Calculated properties

| crystal | symmetry | functional | bulk modulus K [GPa] |
|---|---|---|---|
| CoIr₂Sn₃ | Amm2 | r²SCAN | 146 |